First-principles data

When Rb2Zn3ScF12 (R-3m) is calculated with r2SCAN meta-GGA, the plasma energy is 1.34 eV, the Fermi velocity vF (rms) is 2.33 ×10⁵ m/s, the product of resistivity and mean free path is 64.8 ×10⁻¹⁶ Ω m², the plasma frequency along the direction where it is lowest is 0.09 eV, the highest plasma frequency ωp in any direction is 1.64 eV and the product of bulk resistivity and mean free path (ρ0λ) along the optimal axis is 43.3 ×10⁻¹⁶ Ω m². We ran PET-OMAD-S (machine-learned potential) on the barium yttrium gold telluride BaYAuTe3 (P2_1/m) (remark: without LO-TO splitting) and found that its maximum zone-center phonon frequency (no LO-TO splitting) is 178 1/cm. We ran r2SCAN+D4 on the zirconium selenide ZrSe2 (R-3m) and found that its density ρ is 5.15 g/cm^3 and its energy above the convex hull of competing phases is 8 meV atom⁻¹. Experiment gives ZrSe2 (P-3m1) a density of 5.47 g/cm³. When the La-Au-Sn compound LaAuSn (P6_3/mmc) is calculated with HSE06 hybrid DFT (remark: doubtful: it includes the strain energy of another functional's geometry), the E_form is -0.94 eV per atom. We ran r2SCAN meta-GGA on the Ba-Ag-Zn-Ga compound Ba2AgZn4Ga3 (P-4m2) and found that its Ba 5d partial density of states at the Fermi level per eV per Ba atom is 0.58, its Ag 4d partial density of states at the Fermi level per eV per Ag atom is 0.038, its Zn 3d partial density of states at the Fermi level per eV per Zn atom is 0.011, its Ga 4s partial density of states at the Fermi level per eV per Ga atom is 0.033 and its Ga 4p partial density of states at the Fermi level per eV per Ga atom is 0.59. When a random alloy of In0.75Ga6.25Te10 (R32) is calculated with HSE06 hybrid DFT, the computed energy band gap is 1.60 eV. We ran r2SCAN+rVV10 with HSE06 band edges on Ni on Ge's site in α-GeTe (R3m) (in the growth that favours it most) and found that its midgap formation energy is 0.75 eV. We ran r2SCAN+rVV10 with HSE06 band edges on a H interstitial in potassium lanthanum sulfide KLaS2 (R-3m) and found that its ε(+/−) − Ev is 2.18 eV and its Ec − ε(+/−) is 1.31 eV. We ran r2SCAN with HSE06 band edges on Ge on the Zn site in kesterite Cu2ZnGeS4 (I-4) (remark: further charges may be stable) and found that its unpaired-electron count n_unp at a net charge of +2 is 0.00, its unpaired-electron count n_unp at a net charge of +1 is 1 and its unpaired-electron count n_unp at a net charge of 0 is 0.00. When hexagonal V2AlC(0001) on a cubic Fe3O4(111) substrate is calculated with r2SCAN+rVV10, the work of separation is 4.19 J/m², the minimum interfacial distance is 1.86 Å and the work function difference (V2AlC minus Fe3O4) is -0.28 eV. We ran r2SCAN+rVV10 on Ba2TiSe3S (Immm) and found that its imaginary dielectric function ε2 (interband only) at 3 eV is 2.9 and its imaginary dielectric function ε2 (interband only) at 5 eV is 8.6. We ran rVV10 on an Y dopant on a Ta site (site 3 of 3) in 4Ha-TaSe2 (Y doping level: 25%) and found that its DOS within ~0.4 eV of EF is 0.755 states/eV per atom. We ran r2SCAN meta-GGA on LiAc2SbS6 (P2_1/c) and found that its E_form is -1.59 eV per atom. When Ba2Pt6ZnSi (R-3m) is calculated with r2SCAN meta-GGA, the CIELAB lightness is 77, the CIELAB a* is 3, the b* is -3 and the C* is 4. We ran r2SCAN+rVV10 on bilayer InOBr and found that its work of separation is 0.221 J/m², its shear stiffness is 14.8 GPa/nm and its interlayer distance between facing atomic planes is 2.78 Å. When the Ni-Al compound NiAl3 (C2/m) (+2% uniaxial deformation along [100]) is calculated with PET-OMAD-S (machine-learned potential), the lowest optical-branch frequency at the BZ center (negative for an imaginary mode) is 78.40 1/cm.